* ordered Sb2Te1.5Se1.5 [R3m], temperature: 600, bands: hse06, doping: 20: Boltzmann transport at a constant relaxation time (r2SCAN's bands fitted to HSE06's, with spin-orbit coupling) Seebeck coefficient with 10²⁰ electrons per cm³ at 600 K from the bands alone -81 μV/K, conductivity mass with 10²⁰ electrons per cm³ at 600 K 0.48 mₑ, complexity factor with 10²⁰ electrons per cm³ at 600 K 0.5, peak power factor with electrons at 600 K for 10 fs 3.7 μW/(cm K²), peak power factor with electrons at 600 K for 10 fs along the best axis 32.4 μW/(cm K²), ratio of the best axis's peak power factor with electrons at 600 K to the worst axis's at that doping 1.0